Computed values

Calculations on tetragonal europium(II) tungstate (EuWO4) (I41/a) with PBE+D3 (remark: D3 may have made this false) yield a total spin moment of 7.00 μB/formula unit.

With r²SCAN, we obtain for orthorhombic yttrium orthophosphate (YPO4) (Cmcm) a total spin moment of 0.00 μB/formula unit.

With r2SCAN+rVV10, we obtain for Cs3Na2Cl5 (P-4m2) a total spin moment of 0.00 μB/formula unit.

With r²SCAN, we obtain for tetragonal Fe4Mo (I4/mmm) a total spin moment of 9.34 μB/formula unit.

Calculations on Co2FeAl (Fm-3m) with r²SCAN yield a total spin moment of 5.02 μB/formula unit.

Calculations on Y2(CN2)3 (R-3c) with HSE yield a total spin moment of 0.00 μB/formula unit.

Calculations on monoclinic Ti3HfC4 (C2/m) with r²SCAN yield a total spin moment of 0.00 μB/formula unit.

Calculations on orthorhombic SnNi5GeSi3 (Cmc21) with r²SCAN yield a total spin moment of 0.00 μB/formula unit.

With r²SCAN, we obtain for D019 WIr3 (P63/mmc) a total spin moment of 0.00 μB/formula unit.

Calculations on BaCo2Al9 (P6/mmm) with r²SCAN yield a total spin moment of 0.00 μB/formula unit.

Calculations on monoclinic KCsF3 (P21/m) with r²SCAN yield a total spin moment of 1.0 μB/formula unit.

Calculations on SrPd2Ga (R-3m) with GGA-PBEsol yield a total spin moment of 0.00 μB/formula unit.

Calculations on monoclinic calcium nitride (Ca3N2) (C2/m) with r²SCAN yield a total spin moment of 0.00 μB/formula unit.

Calculations on FeNbO4 (Pmma) with r2SCAN+U yield a total spin moment of 0.00 μB/formula unit.

With GGA-PBE, we obtain for KCrF3 (I4/mcm) a total spin moment of 0.00 μB/formula unit.

With r²SCAN, we obtain for monoclinic AlGa2Fe6 (C2/m) a total spin moment of 15.21 μB/formula unit.

Calculations on Bi2SbSe3 (P-3m1) with r2SCAN+D4 yield a total spin moment of 0.00 μB/formula unit.

With GGA-PBEsol, we obtain for orthorhombic NiCoFe2 (Pmmm) a total spin moment of 7.09 μB/formula unit.

Calculations on orthorhombic FeLuO3 with AM05 (remark: in its own antiferromagnetic order) yield a total spin moment of 0.00 μB/formula unit.

Calculations on Li2Ni2B2O7 (P-31c) with r²SCAN yield a total spin moment of 0.00 μB/formula unit.

Calculations on FeTa2O6 (C2/m) with SOGGA (remark: another spin order may be lower) yield a total spin moment of 4.00 μB/formula unit.

Calculations on cubic Pt2Zr4O (Fd-3m) with r²SCAN yield a total spin moment of 0.00 μB/formula unit.

With r²SCAN, we obtain for tetragonal NiTc3 (I4/mmm) a total spin moment of 0.00 μB/formula unit.

With r²SCAN, we obtain for CuAlS2 (Pmc21) a total spin moment of 0.00 μB/formula unit.